Calculated properties

Formula & Symmetry & System & Theory & Remark & Result \\
\hline
magnesium tin oxide MgSn3O4 & I4mm & - & rev-vdW-DF2 & doubtful: differences from other cells or methods may come from unequal k-meshes, smearings or other settings & electron effective mass m* 0.49 m₀ \\
Ca7Si3N2 & P2/m & - & DFT (r2SCAN) & - & EFG Vzz (N) 0.61 ×10²¹ V/m²; asymmetry parameter of the electric field gradient at N 0.56; magnitude of the N quadrupole coupling constant 0.300 MHz; position of the highest-frequency peak in the nitrogen NQR spectrum 0.267 MHz \\
Ag7CuP8O28 & C2 & - & DFT (r2SCAN) & - & average volume per atom 12 Å^3/atom \\
stannite Cu2HgSnSe4 & I-42m & holes & r²SCAN with spin–orbit coupling & The undoped crystal's own electrons and holes change the coefficient by 10 μV/K or more up to 10¹⁹ per cm³ at 300 K, up to 10²⁰ at 600 K and up to 10²⁰ at 900 K, and the second set's often at heavier doping and lower temperature too. Those values, of which some even have their sign reversed, hang on the gap, and on giving electrons and holes the same relaxation time. r2SCAN can close a real gap & absolute Seebeck coefficient S(T = 300 K) at doping level N = 1e+18 cm⁻³ -50 μV K⁻¹; absolute Seebeck coefficient S(T = 300 K) at doping level N = 1e+19 cm⁻³ 69 μV K⁻¹; absolute Seebeck coefficient S(T = 300 K) at doping level N = 1e+20 cm⁻³ 157 μV K⁻¹; absolute Seebeck coefficient S(T = 300 K) at doping level N = 1e+21 cm⁻³ 60 μV K⁻¹ \\